First-principles data

formula & symmetry & system & method & thermoelectric power at 900 K and a carrier density of 1e+18 cm⁻³ [μV/K] & thermoelectric power at 900 K and a carrier density of 1e+19 cm⁻³ [μV/K] & thermoelectric power at 900 K and a carrier density of 1e+20 cm⁻³ [μV/K] & thermoelectric power at 900 K and a carrier density of 1e+21 cm⁻³ [μV/K] \\
\hline
orthorhombic PbS (lead sulfide) & Cmcm, no. 63 & n-type carriers & HSE06 with spin–orbit coupling & -674 & -477 & -287 & -120 \\